[r²SCAN+rVV10] SrUO₂(TeO₃)₂ in C2/m: electrons per atom (filled shells, U 6d) = 1.7, band centre from the valence band top (filled shells, U 6d) = -3.39 eV, electrons per atom (filled shells, U 5f) = 2.6, band centre from the valence band top (filled shells, U 5f) = -1.78 eV, electrons per atom (filled shells, Te 5s) = 1.4, band centre from the valence band top (filled shells, Te 5s) = -7.63 eV
[r²SCAN] La₃PtSi₃ in C2/m: electrons per atom (filled shells, Si 3p) = 2.9, band centre from the Fermi level (filled shells, Si 3p) = -2.64 eV
[r²SCAN+U] CaLaMnNbO6 in Pc: electrons per atom (filled shells, Nb 4d) = 2.5, band centre from the valence band top (filled shells, Nb 4d) = -4.90 eV, electrons per atom (filled shells, O 2p) = 5.0, band centre from the valence band top (filled shells, O 2p) = -3.43 eV
[r²SCAN] La₂Pt₃InGa₄ in P4̄m2: electrons per atom (filled shells, In 5s) = 0.9, band centre from the Fermi level (filled shells, In 5s) = -6.42 eV, electrons per atom (filled shells, In 5p) = 2.1, band centre from the Fermi level (filled shells, In 5p) = -3.62 eV, electrons per atom (filled shells, Ga 4s) = 1.1, band centre from the Fermi level (filled shells, Ga 4s) = -6.70 eV
[r²SCAN] CoPt₅ in P4/mmm: electrons per atom (filled shells, Co 3d) = 7.6, electrons per atom (filled shells, Pt 5d) = 9.0, band centre from the Fermi level (filled shells, Pt 5d) = -3.44 eV
[r²SCAN] Dy₂CoGa₈ in P4/mmm: electrons per atom (filled shells, Ga 4p) = 2.0, band centre from the Fermi level (filled shells, Ga 4p) = -3.58 eV
[r²SCAN] LaNi₄Al in P6̄m2: electrons per atom (filled shells, Al 3p) = 2.3, band centre from the Fermi level (filled shells, Al 3p) = -3.36 eV
[r²SCAN+rVV10] HgTcO₄F in C2/m: electrons per atom (filled shells, Hg 5d) = 9.8, band centre from the valence band top (filled shells, Hg 5d) = -4.20 eV, electrons per atom (filled shells, Tc 4d) = 4.2, band centre from the valence band top (filled shells, Tc 4d) = -4.80 eV, electrons per atom (filled shells, O 2p) = 4.7, band centre from the valence band top (filled shells, O 2p) = -2.55 eV